First-principles data

| Formula | Space group | System | Theory | Result |
|---|---|---|---|---|
| Fe3Rh2Ga | P4/mmm | - | r²SCAN | density ρ 9.54 g cm⁻³; decomposition energy ΔE_d (compound minus competing phases) -4 meV/atom; cohesive energy of the solid 4.99 eV atom⁻¹; N(E_F) 0.33 per eV per atom |
| VMo5Ge2 | P-4m2 | - | GGA-PBEsol | volume 14.5 Å³ per atom |
| Rb₂NaPuOF₅ | I4mm | - | r2SCAN+U | local magnetic moment on Pu 3.28 μ_B; local magnetic moment on O -0.11 μ_B |
| ZnO(0001)A/BP(111)B interface | - | - | r2SCAN+rVV10 | work of separation (WoS) 3.81 J m⁻²; shortest interatomic distance across the interface 1.51 Å; interface dipole (ID) -2.03 eV |
| Zr2ZnB2 | Cmmm | - | r²SCAN | shear modulus G 122 GPa; elastic modulus (E) 291 GPa; Poisson's ratio (μ) 0.19; density ρ 6.59 g cm⁻³; bulk modulus 153 GPa; universal anisotropy index A^U 0.92 |
| NaAgAl₂S₄ | I-4 | -1% biaxial strain in the (001) plane | GGA-PBEsol | volume 21.5 Å³ per atom |
| BaPd4Ge4 | I4/m | - | r²SCAN | ρλ along the worst axis 32.4 ×10⁻¹⁶ Ω m² |
| Nd₂Zn₆Ge₃ | P-62m | - | r²SCAN | λ⟨ω²⟩ (r2SCAN) 53 meV²; logarithmic average phonon frequency ω_log in r2SCAN 12.8 meV |